Calculations on Sr3Ga3TaSi2O14 in P321 with Boltzmann equation in r²SCAN yield a coherence fraction κ$_{C}$/(κ$_{P}$ + κ$_{C}$) at 300 K from r2SCAN BTE calculations of 27.00 %, a lattice thermal conductivity anisotropy ratio κ$_{max}$/κ$_{min}$ at 300 K (BTE, r2SCAN) of 1.64, a lowest principal lattice thermal conductivity at 300 K from the phonon Boltzmann equation with r2SCAN force constants of 1.41 W m⁻¹ K⁻¹, a mode-averaged phonon linewidth normalized by frequency at 300 K with the r2SCAN meta-GGA of 2.9 % and a r2SCAN BTE lattice thermal conductivity at 300 K, averaged over x, y and z of 1.71 W m⁻¹ K⁻¹.

Calculations on Ag2SO4 in I-42m with r2SCAN meta-GGA yield a hull distance of 26 meV atom⁻¹, an E$_{coh}$ of 3.83 eV atom⁻¹ and a crystallographic density D$_{x}$ of 4.90 g/cm³. Measurements on Ag2SO4 (orthorhombic, Fddd) find a density of 5.45 g/cm³ (302.4 K).

With r2SCAN meta-GGA, we obtain for Cu$_{2}$NiSi in P4/mmm, No. 123 a ρ × λ (worst axis) of 7.74 ×10⁻¹⁶ Ω m².

Calculations on SrBiMn$_{2}$O$_{6}$ in I4mm, No. 107 with r²SCAN+U yield a 450 nm reflectance of 12 %, a 550 nm reflectance of 11 %, a 633 nm reflectance of 22 % and a 650 nm reflectance of 22 %.

Calculations on a sheet of Sn$_{2}$Te$_{3}$ in R$\bar{3}$m, No. 166 (3 layers) with r²SCAN+rVV10 (remark: doubtful) yield a cleavage energy of 0.34 J m⁻².

With r²SCAN+U, we obtain for a random alloy of Ta$_{2}$V$_{0.25}$Ni$_{0.75}$O$_{6}$ in P4$_{2}$/mnm, No. 136 an enthalpy of formation of -2.85 eV atom⁻¹.

Calculations on ordered ZnS$_{0.25}$Se$_{0.5}$Te$_{0.25}$ in Pmm2, No. 25 with r2SCAN meta-GGA yield a hole effective mass m$_{h}$* harmonically averaged over directions of 0.304 m_0.

With r2SCAN meta-GGA, we obtain for ordered PbSe$_{0.8}$Te$_{0.2}$ in P3m1, No. 156 (remark: doubtful: it includes the strain energy of another functional's geometry) an enthalpy of formation of -0.50 eV atom⁻¹.